{"compound": "tetragonal potassium indium bromide (K4InBr5)", "space_group": "I4/m", "method": "HSEsol", "volume of the unit cell [Å³]": 701.4, "number of atoms in the cell": 20}